First-principles data

1. MoPt₂Cu (space group Pmmm, #47): DFT (r2SCAN) mean Bader basin volume (Mo) 12.7 Å³, mean Bader basin volume (Pt) 17.0 Å³, mean Bader basin volume (Cu) 10.7 Å³
2. Sc4Pd2Pt (space group R-3m): DFT (r2SCAN) mean Bader basin volume (Sc) 12.0 Å³, mean Bader basin volume (Pd) 31.4 Å³, mean Bader basin volume (Pt) 26.8 Å³
3. Pd₇Ag₃ (space group C2/m, #12): DFT (r2SCAN) mean Bader basin volume (Pd) 15.8 Å³, mean Bader basin volume (Ag) 15.0 Å³
4. strontium pyrotantalate (space group Cmcm, #63): DFT (r2SCAN) mean Bader basin volume (Sr) 16.7 Å³, mean Bader basin volume (Ta) 9.1 Å³, mean Bader basin volume (O) 14.6 Å³
5. Ca₂Au₃GaGe₄ (space group P-4m2, #115): DFT (r2SCAN) mean Bader basin volume (Ca) 14.4 Å³, mean Bader basin volume (Au) 25.9 Å³, mean Bader basin volume (Ga) 17.2 Å³, mean Bader basin volume (Ge) 19.8 Å³
6. Sr6Rh2Pt (space group P-31m): DFT (r2SCAN) mean Bader basin volume (Sr) 27.1 Å³, mean Bader basin volume (Rh) 52.4 Å³, mean Bader basin volume (Pt) 57.6 Å³
7. LaAgAl₄Ge₂ (space group R-3m, #166): DFT (r2SCAN) mean Bader basin volume (La) 23.5 Å³, mean Bader basin volume (Ag) 34.5 Å³, mean Bader basin volume (Al) 10.1 Å³, mean Bader basin volume (Ge) 34.6 Å³
8. LaNi₃Al₂ (space group P6/mmm, #191): DFT (r2SCAN) mean Bader basin volume (La) 20.9 Å³, mean Bader basin volume (Ni) 18.9 Å³, mean Bader basin volume (Al) 8.1 Å³
9. TlNiP₃O₉ (space group R3, #146): r2SCAN+U mean Bader basin volume (Tl) 30.1 Å³, mean Bader basin volume (Ni) 8.7 Å³, mean Bader basin volume (P) 3.0 Å³, mean Bader basin volume (O) 16.2 Å³
10. CeNi₂Al₃ (space group P6/mmm, #191): DFT (r2SCAN) mean Bader basin volume (Ce) 20.2 Å³, mean Bader basin volume (Ni) 20.4 Å³, mean Bader basin volume (Al) 11.9 Å³
11. La₂Rh₂Sn (space group C2/c, #15): DFT (r2SCAN) mean Bader basin volume (La) 22.4 Å³, mean Bader basin volume (Rh) 23.4 Å³, mean Bader basin volume (Sn) 25.8 Å³
12. BaCuMnSe3 (space group Cmcm): DFT (r2SCAN) mean Bader basin volume (Ba) 26.2 Å³, mean Bader basin volume (Cu) 13.2 Å³, mean Bader basin volume (Mn) 12.1 Å³, mean Bader basin volume (Se) 29.6 Å³
13. BaLaFe₂O₆ (space group P4/mmm, #123): r2SCAN+U mean Bader basin volume (Ba) 20.5 Å³, mean Bader basin volume (La) 17.2 Å³, mean Bader basin volume (Fe) 7.0 Å³, mean Bader basin volume (O) 11.7 Å³
14. Mn2TiSe3 (space group Pm): r2SCAN+rVV10 mean Bader basin volume (Mn) 13.2 Å³, mean Bader basin volume (Ti) 11.2 Å³, mean Bader basin volume (Se) 28.0 Å³
15. YRh₃As₂ (space group C2/m, #12): DFT (r2SCAN) mean Bader basin volume (Y) 14.8 Å³, mean Bader basin volume (Rh) 17.3 Å³, mean Bader basin volume (As) 16.7 Å³
16. Hf3Tc2In (space group P4/mmm): DFT (r2SCAN) mean Bader basin volume (Hf) 14.6 Å³, mean Bader basin volume (Tc) 22.1 Å³, mean Bader basin volume (In) 24.6 Å³
17. FeNi₂GaN (space group P4/mmm, #123): DFT (r2SCAN) mean Bader basin volume (Fe) 10.3 Å³, mean Bader basin volume (Ni) 10.7 Å³, mean Bader basin volume (Ga) 13.8 Å³, mean Bader basin volume (N) 7.8 Å³
18. PuPb₂ (space group I4₁/amd, #141): DFT (r2SCAN) mean Bader basin volume (Pu) 24.7 Å³, mean Bader basin volume (Pb) 31.0 Å³
19. Y₂ZnGa (space group P4/mmm, #123): DFT (r2SCAN) mean Bader basin volume (Y) 17.4 Å³, mean Bader basin volume (Zn) 26.8 Å³, mean Bader basin volume (Ga) 29.1 Å³
20. C₁₉H₁₈N₂O (space group P-1, #2): r2SCAN+rVV10 mean Bader basin volume (C) 10.0 Å³, mean Bader basin volume (H) 6.7 Å³, mean Bader basin volume (O) 14.5 Å³, mean Bader basin volume (N) 15.8 Å³
21. ScSnTe (space group P4/nmm, #129): r2SCAN+rVV10 mean Bader basin volume (Sc) 12.3 Å³, mean Bader basin volume (Sn) 27.5 Å³, mean Bader basin volume (Te) 34.9 Å³
22. Ca₃Mn₂O₇ (space group Cmcm, #63): r2SCAN+U mean Bader basin volume (Ca) 11.4 Å³, mean Bader basin volume (Mn) 6.4 Å³, mean Bader basin volume (O) 12.3 Å³
23. YCuAg₂ (space group Cmcm, #63): DFT (r2SCAN) mean Bader basin volume (Y) 16.0 Å³, mean Bader basin volume (Cu) 15.4 Å³, mean Bader basin volume (Ag) 22.1 Å³
24. Y₂Pd₅Ga₄ (space group Fmmm, #69): DFT (r2SCAN) mean Bader basin volume (Y) 16.9 Å³, mean Bader basin volume (Pd) 21.1 Å³, mean Bader basin volume (Ga) 15.7 Å³
25. Y₂Ni₃RuGe₄ (space group P-4m2, #115): DFT (r2SCAN) mean Bader basin volume (Y) 14.9 Å³, mean Bader basin volume (Ni) 14.5 Å³, mean Bader basin volume (Ru) 19.1 Å³, mean Bader basin volume (Ge) 17.1 Å³
26. CuPd₂PtO₆ (space group Cmmm, #65): r2SCAN+U mean Bader basin volume (Cu) 9.8 Å³, mean Bader basin volume (Pd) 11.5 Å³, mean Bader basin volume (Pt) 16.1 Å³, mean Bader basin volume (O) 10.2 Å³
27. Ba₇Ru₄O₁₅Br₂ (space group R-3m, #166): DFT (r2SCAN) mean Bader basin volume (Ba) 23.9 Å³, mean Bader basin volume (Ru) 10.2 Å³, mean Bader basin volume (O) 13.3 Å³, mean Bader basin volume (Br) 43.6 Å³
28. InHf₃N₂ (space group P6₃/mmc, #194): DFT (r2SCAN) mean Bader basin volume (In) 24.8 Å³, mean Bader basin volume (Hf) 13.7 Å³, mean Bader basin volume (N) 12.0 Å³
29. PdSnSe₄ (space group C2/m, #12): r2SCAN+rVV10 mean Bader basin volume (Pd) 15.5 Å³, mean Bader basin volume (Sn) 16.6 Å³, mean Bader basin volume (Se) 27.0 Å³
30. Zr₅Al₁₁ (space group P4mm, #99): DFT (r2SCAN) mean Bader basin volume (Zr) 16.8 Å³, mean Bader basin volume (Al) 18.2 Å³
31. La2OBr3 (space group C2/m): r2SCAN+rVV10 mean Bader basin volume (La) 22.1 Å³, mean Bader basin volume (O) 14.7 Å³, mean Bader basin volume (Br) 35.9 Å³
32. Sc2WCo5B2 (space group P4/mbm): DFT (r2SCAN) mean Bader basin volume (Sc) 9.6 Å³, mean Bader basin volume (W) 16.1 Å³, mean Bader basin volume (Co) 12.6 Å³, mean Bader basin volume (B) 8.5 Å³